Computed values

Ta2V3Cr [#166]; DFT (r2SCAN); volume of the conventional unit cell (hexagonal axes, Z = 3) 262.9 Å³
NiAg [#187]; MACE-MPA-0 (machine-learned potential); volume of the unit cell 29.16 Å³; number of atoms in the cell 2
Zr2Ir [#140]; DFT (r2SCAN); unit-cell volume 244.8 Å³; number of formula units Z 4
ZnMoO2 [#166]; r2SCAN+U; volume of the conventional unit cell (hexagonal axes) 161.4 Å³; number of formula units Z 3
Ni7VS16 [R-3]; DFT (r2SCAN); cell volume (hexagonal axes, 72 atoms) 1120 Å³; volume per atom 15.55 Å³
SrLaAlGeO6 [#146]; DFT (r2SCAN); cell volume V (hexagonal axes) 328.8 Å³; number of formula units Z 3
Lu24Cu7MnO48 [#2]; r2SCAN+U; volume of the conventional unit cell 977.6 Å³; number of atoms in the cell 80; volume per atom 12.22 Å³
Ag10Cu3Au [#6]; PET-OMat-S (machine-learned potential); cell volume (Z = 1) 232.8 Å³
fcc Co; DFT-PBE; cell volume V 43.48 Å³; number of atoms in the cell 4
ScCuIn [#189]; DFT (r2SCAN); volume of the conventional unit cell (9 atoms) 166.0 Å³
Al2NP [#156]; PET-OMAD-S+D3(BJ) (machine-learned potential); unit cell volume (8 atoms) 116.5 Å³
KZnInH6 [#187]; DFT (r2SCAN); unit-cell volume 143.1 Å³; number of atoms in the cell 9